First-principles data

| compound | space group | method | largest magnitude of the magnetisation integrated over one Co-centred atomic sphere [Bohr magnetons] |
|---|---|---|---|
| Ca2Co2B2P4O16(OH)2·4H2O | P-1 | HSE06 hybrid DFT | 2.63 |